{"compound": "PtZr2Ge2", "space_group": "C2/m, No. 12", "system": "(100) surface plane, 8.9 Å thick", "method": "PBEsol", "E_surf [J/m²]": 1.9}
{"compound": "alpha-magnesium metal", "system": "(10-10) surface plane, Mg termination above Mg", "measured": "Mg (P63/mmc): mean surface energy = 0.79 J/m²", "method": "r2SCAN", "E_surf [J/m²]": 0.7}
{"compound": "CsHg3Bi", "space_group": "Cmcm", "system": "(112) surface", "method": "r2SCAN+rVV10", "E_surf [J/m²]": 0.4}
{"compound": "Hf2VFe3", "space_group": "R-3m", "system": "(01-12) surface, ending in half a plane of VFe over Hf", "method": "r2SCAN", "E_surf [J/m²]": 2.6}
{"compound": "Zr2Sc2O7", "space_group": "C2/m, No. 12", "system": "(110) surface plane, 10.6 Å thick", "method": "rigid-ion Morse (force field)", "remark": "doubtful: the cells may differ in a second way, such as a distortion that only some of them made, so their differences needn't come from the stated change", "E_surf [J/m²]": 0.5}
{"compound": "Zn2PtNi5", "space_group": "P-4m2, No. 115", "system": "(001) surface plane", "method": "r2SCAN", "E_surf [J/m²]": 2.1}
{"compound": "vanadia", "space_group": "P4, No. 75", "system": "(101) surface plane", "method": "r2SCAN+rVV10", "remark": "may be polar", "E_surf [J/m²]": 0.5}
{"compound": "Ti2NaO4", "space_group": "Pnma, No. 62", "system": "(101) surface plane", "method": "r2SCAN", "E_surf [J/m²]": 1.1}
{"compound": "MoTa12O33", "space_group": "C2, No. 5", "system": "(110) surface plane", "method": "r2SCAN+rVV10", "E_surf [J/m²]": 1.2}
{"compound": "B2 CoTi", "system": "(110) surface plane", "method": "r2SCAN", "E_surf [J/m²]": 2.3}
{"compound": "SrKN4", "space_group": "I41/amd, No. 141", "system": "(101) surface plane", "method": "r2SCAN+rVV10", "E_surf [J/m²]": 0.5}
{"compound": "NbTa4", "space_group": "I4/m, No. 87", "system": "(001) surface plane, 11.5 Å thick", "method": "PBEsol", "E_surf [J/m²]": 2.8}
{"compound": "Nd2Ir2O7", "space_group": "Imm2", "system": "(011) surface", "method": "r2SCAN", "E_surf [J/m²]": 1.3}
{"compound": "Al2Mg2B6O", "space_group": "R-3m, No. 166", "system": "(10-17) surface plane", "method": "r2SCAN", "E_surf [J/m²]": 2.1}
{"compound": "ScTi14FeC15H", "space_group": "I-4m2, No. 119", "system": "(001) surface plane", "method": "PBEsol", "E_surf [J/m²]": 1.9}
{"compound": "Sc4C", "space_group": "P-3m1, No. 164", "system": "(10-12) surface plane, half a layer of C termination above Sc", "method": "r2SCAN", "E_surf [J/m²]": 1.6}
{"compound": "LaPrNi8Ru2", "space_group": "Pmmm", "system": "(120) surface", "method": "r2SCAN", "E_surf [J/m²]": 1.9}
{"compound": "Bi5Ga3Cl12", "space_group": "R-3c", "system": "(0001) surface, ending in Bi over 3 Cl", "method": "r2SCAN+rVV10", "E_surf [J/m²]": 0.2}
{"compound": "VFeOsAl", "space_group": "F-43m", "system": "(331) surface, no spin", "method": "r2SCAN", "E_surf [J/m²]": 3.4}
{"compound": "WVCaSrO6", "space_group": "P-1, No. 2", "system": "(10-1) surface plane", "method": "r2SCAN", "E_surf [J/m²]": 1.4}
{"compound": "Ir17MnLa27", "space_group": "P1, No. 1", "system": "(01-1) surface plane", "method": "r2SCAN", "E_surf [J/m²]": 0.8}
{"compound": "Ag6SbF12", "space_group": "R-3", "system": "(21-31) surface", "method": "r2SCAN", "E_surf [J/m²]": 0.2}
{"compound": "chalcopyrite ZnSiP2", "space_group": "I-42d", "system": "(110) surface", "method": "r2SCAN", "E_surf [J/m²]": 1.0}
{"compound": "orthorhombic magnesium silicon nitride", "system": "(100) surface plane", "method": "r2SCAN", "E_surf [J/m²]": 2.1}